First-principles data

We ran r²SCAN and r²SCAN+rVV10 on SrLaAuTeSe2 in Cmcm and found that its clamped-ion dielectric permittivity ε(∞) is 7.27, its ionic dielectric constant is 8.26, its refractive index n is 2.70, its refractive index anisotropy (Δn) is 0.230, its reflectance in the transparent region below the gap is 0.211 and its electronic polarizability is 28.4 Å³ per formula unit. When InScCu2O2Te2 in P4mm (at 10 GPa) is calculated with r²SCAN, the cell parameter a is 3.743 Å, the c is 9.054 Å, the theoretical density is 7.515 g cm⁻³, the average nearest-neighbor distance is 2.332 Å, the minimum distance from Te to its nearest neighbors is 2.555 Å and the maximum first-shell Te–neighbour separation r_max is 2.597 Å. When Ga2MgSiN4 in I-42m is calculated with r²SCAN+rVV10, the static dielectric constant is 9. We ran PET-OMat-S (machine-learned potential) on Na4Cu2PSb in Amm2 and found that its bulk modulus B_0 is 29 GPa. When La3SbS6 in Cmc21 is calculated with r²SCAN+rVV10, the electron density-of-states effective mass is 2.0 m₀, the N_C (300 K) is 7.2e+19 cm^-3, the energy separation to the next conduction band is 0.28 eV, the hole effective mass m_h* is 3.3 m₀, the DOS effective mass m*_DOS (holes) is 5.9 m₀ and the effective density of states for holes at T = 300 K is 3.6e+20 cm^-3. When Sb(Te) in Ga4GeSb2Te in I-42m (Δμ at the growth limit of lowest defect ΔH_f) is calculated with r²SCAN+rVV10 with HSE06 band edges, the defect formation energy E^f for a mid-gap Fermi level is -0.18 eV. We ran DD-RSH-CAM on Hg on Mg's site in MgHg2S3 in Cmc21 (remark: further charges may be stable) and found that its trap level E_t − E_v (0/+3) is 0.14 eV and its trap depth E_c − E_t (0/+3) is 2.06 eV. When TiBrCl in Pmn2_1 is calculated with r²SCAN+U+rVV10, the DOS effective mass m*_DOS (holes) is 19 m₀, the effective density of states for holes at T = 300 K is 2e+21 cm^-3 and the separation of the two highest valence bands in the VBM spin channel is 0.00 eV. We ran MACE-MPA-0 (machine-learned potential) on MgPbTi2O6 in Pmm2 and found that its formation energy per atom is -2.7 eV atom⁻¹. We ran r²SCAN+rVV10 on Ca3Cu2O4Br2 in I4/mmm and found that its phonon free energy F_ph(50 K) is 47 meV/atom, its phonon free energy F_ph(100 K) is 44 meV/atom, its phonon free energy F_ph(200 K) is 31 meV/atom, its phonon free energy F_ph(298 K) is 8 meV/atom, its phonon free energy F_ph(600 K) is -102 meV/atom and its phonon free energy F_ph(1000 K) is -305 meV/atom. When BiSnF5 in C2/c is calculated with r²SCAN shifted to the HSE06 gap with spin–orbit coupling, the direct absorption edge (α = 1 μm⁻¹) is 3.34 eV, the theoretical optical absorption onset relative to E_g is 0.01 eV, the direct absorption edge (α = 10 μm⁻¹) is 3.81 eV, the α_dir(589 nm) is 0.00 per μm and the theoretical maximum power conversion efficiency of a 0.5 μm thick solar cell from direct absorption is 2.0 %. When La4Cu in I4/m is calculated with r²SCAN, the La 5d contribution to N(E_F) in states per eV per La atom is 0.97, the La 4f contribution to N(E_F) in states per eV per La atom is 0.11 and the Cu 3d contribution to N(E_F) in states per eV per Cu atom is 0.15. We ran PBEsol on NbVC2 in Pmmm (3 + 3 superlattice) and found that its V/N is 10 Å^3/atom. We ran r²SCAN+rVV10 and r²SCAN on AlLaBa2S5 in Cmc2_1 and found that its position of the strongest Raman peak is 277 1/cm, its area % of the strongest Raman peak is 14, its Raman efficiency dS/dΩ of the most intense line is 110 ×10⁻⁹ per cm per sr, its sum of the scattering efficiencies of all Raman lines is 790 ×10⁻⁹ per cm per sr and its average ion-clamped dielectric constant is 4.88. When Sn4Au3ScSr2 in P-4m2 is calculated with r²SCAN, the interband ε_2 at 0.5 eV is 37, the interband ε_2 at 0.75 eV is 24, the interband ε_2 at 1 eV is 22, the interband ε_2 at 1.25 eV is 20, the interband ε_2 at 1.5 eV is 20 and the interband ε_2 at 2 eV is 15. When GaCd2CuS4 in Cm is calculated with r²SCAN, the formation energy per atom is -0.7 eV atom⁻¹. When ScNiBi(110) [F-43m] with a GeTe(11-20) [R3m] overlayer is calculated with r²SCAN+rVV10 with HSE06 band edges, the conduction band offset (GeTe relative to ScNiBi) is 0.08 eV. When GaMg in C2/m (+0.8% [001] uniaxial strain) is calculated with r²SCAN, the c is 4.861 Å. When PdNi3O8 in R-3m (temperature: 300) is calculated with r²SCAN, the lattice contribution to the c-axis thermal conductivity at 300 K from Boltzmann transport theory at the r2SCAN level is 94.30 W/m·K and the lattice thermal conductivity enhancement on isotopic purification at 300 K (r2SCAN) is 12.3 %. When V2AlC(0001) [P6_3/mmc] deposited on AgLaOS(001) [P4/nmm] is calculated with r²SCAN+rVV10, the shortest distance across the interface is 2.56 Å. We ran r²SCAN on HfW2/AlGaSb2(110) and found that its interface energy E_int is 0.79 J/m². We ran r²SCAN shifted to the HSE06 gap on Hf2N2Se in P6_3/mmc and found that its theoretical optical absorption onset relative to E_g is 2.09 eV, its direct absorption edge (α = 10 μm⁻¹) is 3.72 eV, its α_dir(589 nm) is 0.00 per μm and its theoretical maximum power conversion efficiency of a 0.5 μm thick solar cell from direct absorption is 0.7 %. When La2CaS4 in Pnma is calculated with r²SCAN+rVV10 shifted to the HSE06 gap, the long-wavelength index of refraction is 2.35, the clamped-ion dielectric permittivity ε(∞) is 5.53, the refractive index n (λ = 589 nm) is 2.49, the long-wavelength refractive-index anisotropy is 0.050, the optical birefringence at 589 nm is 0.056 and the direct absorption edge (α = 1 μm⁻¹) is 3.12 eV. Experiment gives La2CaS4 (I-43d) a refractive index of 2.6 (single crystal, long-wavelength electronic limit n_inf, extrapolated). We ran r²SCAN+rVV10 on PdCsCl3 in Pm-3m and found that its electron density-of-states effective mass is 1.6 m₀, its N_C (300 K) is 5.2e+19 cm^-3, its CB1–CB2 separation within the CBM spin channel is 1.68 eV, its hole effective mass m_h* is 0.30 m₀, its DOS effective mass m*_DOS (holes) is 3.7 m₀ and its effective density of states for holes at T = 300 K is 1.8e+20 cm^-3. We ran r²SCAN+rVV10 on Fm-3m VN(100) on Fm-3m Au(100) and found that its separation work is 1.50 J/m², its shortest distance across the interface is 2.77 Å and its work function of VN minus that of Au is -1.37 eV. We ran r²SCAN on Ag2Pd4La3 in C2/m and found that its mean imaginary part of the interband dielectric function from 800 to 2500 nm is 31. We ran r²SCAN+rVV10 on C15H14CoN2O4 in P-1 and found that its V_zz at the Co nucleus is -16.1 ×10²¹ V/m², its asymmetry parameter of the electric field gradient at Co is 0.14, its Co NQCC (absolute value) is 164 MHz and its highest zero-field quadrupole resonance frequency of the Co nuclei is 35.1 MHz. When electrons in ZnSO4 in Pnma is calculated with HSE06 with spin–orbit coupling, the maximum S²σ/τ at 300 K is 2.9 ×10¹⁰ W/(m K² s), the maximum S²σ/τ at 600 K is 7.9 ×10¹⁰ W/(m K² s) and the maximum S²σ/τ at 900 K is 14 ×10¹⁰ W/(m K² s). When LaYAl4 in F-43m is calculated with r²SCAN, the ħω_p (intraband, unscreened) is 3.50 eV, the lowest plasmon energy ħω_pl is 13.76 eV, the −ε_1/ε_2 at 633 nm is 0.14, the solar energy absorption of an opaque layer is 38 %, the fraction of daylight transmitted by a 10-nm-thick film is 16 % and the mean imaginary part of the interband dielectric function from 800 to 2500 nm is 43. When Rb2Te5 in P2_12_12_1 is calculated with r²SCAN+rVV10, the formation energy per atom is -0.6 eV atom⁻¹. When Ga3Ta2Zr3 (11-22) in P6_3/mcm is calculated with r²SCAN+rVV10, the workfunction is 4.0 eV. We ran r²SCANh on SnCoSc2O6 in R3 and found that its theoretical width of the largest electronic gap close to E_F is 3.496 eV, its theoretical gap between the highest occupied and lowest unoccupied levels is 3.496 eV and its largest on-site spin moment is 2.674 μB.